I4/mmm Y2BiO2(101) on P63mc InN(10-10) by r2SCAN+rVV10 (remark: this method failed a lab check: work of separation) -> work of separation per unit area 1.49 J/m^2
Al7Te10 (space group R32, #155) by r2SCAN+rVV10 -> number of interstitial electrons per formula unit 0.32
Ba5In2Al2IrO13Cl (space group P6_3/mmc, #194) by r²SCAN -> density 6.19 g/cm3
1T-SnSe2 (space group P-3m1), P substituting for Se, 1 in 18 by r2SCAN+D3(BJ) -> a 3.844 angstrom, c-axis lattice parameter 5.995 angstrom, average distance from the dopant site to its 3 nearest neighbors 2.599 angstrom, relative change in volume per atom -2.680 %
SrLa5P6 (space group C2/m, #12) by r2SCAN+rVV10 -> average interband ε₂ between 800 and 2500 nm 6.7
Fe3Ga2 (space group C2/m, #12) by r²SCAN -> magnetization M 1.5 μ_B/atom
crystalline W3Rh on amorphous Al2O3 with 2 O/nm² between them by r2SCAN with HSE06 band edges (remark: a learned potential made the glass; doubtful) -> p-type SBH 4.175 eV
ZnCdH2O2F2 (space group Pm, #6) by SevenNet-0 (machine-learned potential) (remark: without LO-TO splitting) -> highest phonon wavenumber at q = 0 (without LO–TO splitting) 3402 cm-1
Mn3CrO6 (space group R-3, #148), (01-12) slab, top layer O, then O and Mn by r2SCAN+U -> calculated energy gap at the surface 0.58 eV
ZrPtSi3 (space group P2/m, #10) by r²SCAN (remark: metallic, and in good metals electrons carry most of the heat) -> Pugh ratio (K/G) 2.10, longitudinal wave velocity 5.87 km/s, transverse acoustic velocity 3.17 km/s, average elastic wave velocity v_m 3.53 km/s, characteristic Debye temperature Θ 412 K, minimum phonon thermal conductivity 1.0 W/m-K
TiPt7 (space group I4/mmm, #139) by r²SCAN -> CIE L* 86, a* value 0.00, b* 4, C*_ab 4
TiRh (space group P4/mmm), +4.5% shear strain between [100] and [001] by HSE06 -> calculated E_g 0.0 eV [expt.: unstrained TiRh (phase not stated): band gap 0 eV (a metal, no gap)]
Ta3AsSe3 (space group P6_3/m, #176) by r²SCAN -> imaginary dielectric function ε_2 (interband only) at 3 eV 8.9, imaginary dielectric function ε_2 (interband only) at 5 eV 10
SrGa2O4 (space group P2_1/c, #14), free holes by HSE06 with spin–orbit coupling (remark: The holes are so heavy that they may hop rather than move in bands, which the calculation assumes) -> maximum S²σ/τ at 300 K 1.0 ×10¹⁰ W/(m K² s), maximum S²σ/τ at 600 K 0.59 ×10¹⁰ W/(m K² s), maximum S²σ/τ at 900 K 0.58 ×10¹⁰ W/(m K² s)
YBO3 (space group Cmcm) by r²SCAN -> 11 component of the elastic stiffness tensor in Voigt notation 281 GPa, 12 component of the elastic stiffness tensor in Voigt notation 84.9 GPa, 13 component of the elastic stiffness tensor in Voigt notation 130 GPa, 22 component of the elastic stiffness tensor in Voigt notation 287 GPa, 23 component of the elastic stiffness tensor in Voigt notation 129 GPa, 33 component of the elastic stiffness tensor in Voigt notation 344 GPa
rhombohedral NaAsF6 (space group R-3, #148), negative charge carriers (e⁻) by HSE06 with spin–orbit coupling -> maximum S²σ/τ at 300 K 3.8 ×10¹⁰ W/(m K² s), maximum S²σ/τ at 600 K 10 ×10¹⁰ W/(m K² s), maximum S²σ/τ at 900 K 18 ×10¹⁰ W/(m K² s)